Calculated properties

Q: What does r2SCAN meta-GGA give for hexagonal Ag1 Mg5 (P6₃22, No. 182)?
A: The conventional cell volume is 248.4 Å³ and the number of formula units Z is 2.

Q: What does DFT (PBEsol) give for tetragonal As2 Pd1 Ru1 Sr1 (I4̄m2, No. 119)?
A: The conventional cell volume (10 atoms) is 195.6 Å³ and the volume per atom is 19.56 Å³.